Simulation summary

O9 P2 Sr2 Ti1 [Cc], N_O, 4a site (0.38, 0.13, 0.29), most favorable growth conditions for the defect | r2SCAN with HSE06 band edges | formation energy with Fermi level at valence band top (charge +3): -1.89 eV | formation energy with Fermi level at valence band top (charge +2): -1.50 eV | formation energy with Fermi level at valence band top (charge 0): 2.37 eV | formation energy with Fermi level at valence band top (charge -1): 4.25 eV
B1 Ca3 N3 [P4/mmm], O_N, growth environment most conducive to this defect, lattice site 1c (0.5, 0.5, 0) | r2SCAN with HSE06 band edges | formation energy with Fermi level at valence band top (charge +1): -1.32 eV
ordered GaAs0.25P0.75 [P-43m], As_P, under the most favorable growth conditions for the defect | r2SCAN with HSE06 band edges | formation energy with Fermi level at valence band top (charge 0): -0.01 eV
As6 Ca5 Ga2 [Pbam], Sn_As, lattice site 4h, frac. coords 0.02 0.41 0.5, in the growth limit where the defect forms most readily | r2SCAN with HSE06 band edges | formation energy with Fermi level at valence band top (charge -1): 1.36 eV
diamond cubic Si, Ni_Si, under the most favorable growth conditions for the defect | r2SCAN with HSE06 band edges (remark: further charges may be stable) | formation energy with Fermi level at valence band top (charge 0): 2.65 eV | formation energy with Fermi level at valence band top (charge -1): 3.46 eV | formation energy with Fermi level at valence band top (charge -2): 4.74 eV | formation energy with Fermi level at valence band top (charge -3): 6.47 eV
ordered Mg0.125Zn0.875Se [F-43m], Zr_Mg, under the most favorable growth conditions for the defect | r2SCAN with HSE06 band edges (remark: further charges may be stable) | formation energy with Fermi level at valence band top (charge +2): -1.33 eV | formation energy with Fermi level at valence band top (charge +1): 0.16 eV | formation energy with Fermi level at valence band top (charge 0): 2.47 eV
Ca1 O8 V2 Zr1 [I-4m2], H_i, under the most favorable growth conditions for the defect | r2SCAN with HSE06 band edges (remark: further charges may be stable) | formation energy with Fermi level at valence band top (charge +1): -2.18 eV | formation energy with Fermi level at valence band top (charge 0): 0.91 eV
β-LiAsSe2, V_As, under the most favorable growth conditions for the defect | r2SCAN with HSE06 band edges | formation energy with Fermi level at valence band top (charge +3): 0.97 eV | formation energy with Fermi level at valence band top (charge +2): 0.30 eV | formation energy with Fermi level at valence band top (charge +1): 0.29 eV | formation energy with Fermi level at valence band top (charge 0): 1.09 eV | formation energy with Fermi level at valence band top (charge -1): 1.47 eV | formation energy with Fermi level at valence band top (charge -2): 2.95 eV